First-principles data

According to r2SCAN+rVV10, Ag2 Hg1 S3 Se1 Sn1 in No. 8 has an energy above the ground-state hull of 31 meV per atom, an E_coh per atom of 3.09 eV atom⁻¹, a density of 5.90 g/cc and a ΔE_f with SOC of -0.282 eV atom⁻¹.
According to r2SCAN+D3(BJ), Cu4Sb4Se3STe4 in Pm (-1% biaxial strain in the (001) plane) has a volume per atom of 25 Å³ per atom.
According to r2SCAN+rVV10, As2 Ga1 Ge1 Na1 in No. 160 has a density of 4.59 g/cc, an energy above the convex hull of competing phases of -4 meV per atom and an E_coh per atom of 3.27 eV atom⁻¹.
At the DFT (r2SCAN) level, Cr2 Mo6 V3 in No. 12 shows a V 3d partial density of states at the Fermi level per eV per V atom of 0.74, a Mo 4d partial density of states at the Fermi level per eV per Mo atom of 0.37 and a Cr 3d partial density of states at the Fermi level per eV per Cr atom of 0.41.
According to SevenNet-l3i5 (machine-learned potential), Ru3 Si4 W1 in No. 146 (at the lattice parameters of WRu3Ge4) has a minimum optical phonon frequency ω_min at the Γ point (imaginary modes negative) of 107.8 cm^-1.
At the r2SCAN+U+rVV10 level, Ca1 Cl6 K1 Ti1 in No. 15 shows an average Bader volume per K atom of 21.5 Å^3, an average Bader volume per Ca atom of 13.1 Å^3, an average Bader volume per Ti atom of 9.6 Å^3 and an average Bader volume per Cl atom of 34.4 Å^3.
At the DFT (r2SCAN) level, B1 Nb2 S1 in No. 194 shows a bulk elastic modulus of 191 GPa.
At the DFT (r2SCAN) level, Mg2 Sc3 Zr2 in No. 65 shows a volume per atom of 24 Å³ per atom.
According to DFT (r2SCAN), Sb3 Sn3 Ti10 in No. 189 has a formation energy of -0.5 eV atom⁻¹.
At the r2SCAN+rVV10 level, a film of cubic Pd (110) on cubic SrTiO3 (110), lattice match 2 shows a shortest distance across the interface of 1.98 Å and an interface dipole Δ of 0.342 eV.
According to DFT (r2SCAN), 121Sb Mössbauer spectroscopy of Nb1 Pd9 Sb2 in No. 123 has a Sb isomer shift δ (vs. InSb) of 1.00 mm/s.
According to r2SCAN + spin-orbit coupling, holes in BaSn in Cmcm (remark: The undoped crystal's own electrons and holes change the coefficient by 10 μV/K or more up to 10²⁰ per cm³ at 300 K, up to 10²⁰ at 600 K and up to 10²¹ at 900 K, and the second set's often at heavier doping and lower temperature too. Those values, of which some even have their sign reversed, hang on the overlap, and on giving electrons and holes the same relaxation time. r2SCAN can close a real gap. HSE06 gives these bands no gap) has a (PF/τ)_max (300 K) of 0.64 ×10¹⁰ W/(m K² s), a (PF/τ)_max (600 K) of 0.83 ×10¹⁰ W/(m K² s) and a (PF/τ)_max (900 K) of 0.44 ×10¹⁰ W/(m K² s).